Task: estimate the PET-OMAD-S (machine-learned potential) result for Cu3Au-type Pt3In (+0.8% (111) biaxial strain).
Answer: lowest zone-centre optic mode frequency (negative when imaginary) 103.9 cm-1

Q: What does r2SCAN+U shifted to the HSE06 gap give for NaV2O4 (space group Pmc21)?
A: The n∞ is 2.69, the high-frequency dielectric constant is 7.22, the real refractive index (589 nm) is 2.50, the Δn (long-wavelength limit) is 0.374, the refractive-index anisotropy at 589 nm is 0.657 and the absorption threshold for vertical transitions at α = 1 μm⁻¹ is 1.51 eV.

Task: estimate the r2SCAN+rVV10 result for LaYAsS (space group R3m).
Answer: average volume of lanthanum atoms by Bader partitioning 22.4 Å³, average volume of yttrium atoms by Bader partitioning 15.7 Å³, average volume of arsenic atoms by Bader partitioning 32.8 Å³ and average volume of sulfur atoms by Bader partitioning 28.9 Å³

Q: What does r2SCAN+rVV10 give for C14H16AlNS2 (space group P-1)?
A: The average volume of nitrogen atoms by Bader partitioning is 14.4 Å³, the average volume of hydrogen atoms by Bader partitioning is 6.8 Å³, the average volume of aluminum atoms by Bader partitioning is 4.8 Å³, the average volume of carbon atoms by Bader partitioning is 11.7 Å³ and the average volume of sulfur atoms by Bader partitioning is 26.1 Å³.

Q: What does PET-OMat-S (machine-learned potential) give for Mo2Cr3Fe (space group R-3m) (-3% [11-20] uniaxial strain)?
A: The lowest zone-centre optic mode frequency (negative when imaginary) is 124.8 cm-1.

Task: estimate the r²SCAN result for ReSi (space group P213).
Answer: CIE L* 73, CIELAB red-green coordinate a* -2 and C* (CIELAB color) 2

Task: estimate the r²SCAN result for HfPd2Zn (space group I4/mmm).
Answer: imaginary part of the interband dielectric function at 3 eV 16 and imaginary part of the interband dielectric function at 5 eV 11

Q: What does r2SCAN+rVV10 give for MgHg2Se3 (space group Imm2)?
A: The Pugh ratio (K/G) is 3.74, the longitudinal sound velocity is 3.28 km/s, the shear-wave speed cs is 1.45 km/s, the vm is 1.64 km/s, the Debye temperature (ΘD) is 161 K and the minimum lattice thermal conductivity is 0.37 W/m-K.

Q: What does r2SCAN+rVV10 give for Tl3PaU3Te8 (space group R-3m)?
A: The Pa–Te nearest-neighbor distance is 3.11 Å, the U–Te nearest-neighbor distance is 3.14 Å and the Tl–Te nearest-neighbor distance is 3.42 Å.

Q: What does r²SCAN give for a neutral nitrogen vacancy (V_N) in MgScZr2N4 (space group Imma) (under N-rich conditions, 8i site with fractional coordinates 0.25, 0.25, 0.5)?
A: The unrelaxed defect formation energy is 4.53 eV and the ΔM_tot is 0.0 Bohr magnetons.

Q: What does r2SCAN + spin-orbit coupling give for free holes in bixbyite Y2O3?
A: The Seebeck coefficient S at T = 300 K and doping concentration 1e+18 cm⁻³ is 766 μV K⁻¹, the Seebeck coefficient S at T = 300 K and doping concentration 1e+19 cm⁻³ is 568 μV K⁻¹, the Seebeck coefficient S at T = 300 K and doping concentration 1e+20 cm⁻³ is 369 μV K⁻¹ and the Seebeck coefficient S at T = 300 K and doping concentration 1e+21 cm⁻³ is 168 μV K⁻¹.

Q: What does r²SCAN give for CsLi(NH2)2 (space group P6222)?
A: The dν/dP of the highest-wavenumber mode is 12.2 cm-1/GPa, the Grüneisen constant of the highest-frequency vibration is 0.07, the minimum mode Grüneisen parameter γ_min (ω ≥ 50 cm-1) is -1.9 and the B is 20 GPa.

Task: estimate the PBEsol result for Sn3Pb4SeTe6 (space group C2/m).
Answer: formation energy per atom -0.35 eV per atom

Task: estimate the r²SCAN result for MoSBr (space group F-43m).
Answer: effective mass of electrons 0.77 mₑ

Q: What does r²SCAN give for HfNbPd (space group P4/nmm)?
A: The average volume per atom is 18.1 Å³ per atom.

Task: estimate the r²SCAN result for TiTaNb6 (space group Amm2).
Answer: normalized volume derivative of the magnetic moment, (V/M)(dM/dV) 12.4 and bulk modulus B 168 GPa